First-principles data

Within spin-polarised G0W0 from r²SCAN+U (with PBEsol+U's spin-orbit coupling added), NaV2O4 [C2/c] (start: r²SCAN+U) is found to have a spin splitting of the conduction band edge (G0W0 on r2SCAN+U with SOC) of 0.52 eV and a separation between the conduction band edge and the lowest unoccupied d state (G0W0+SOC, r2SCAN+U starting point) of 0.00 eV.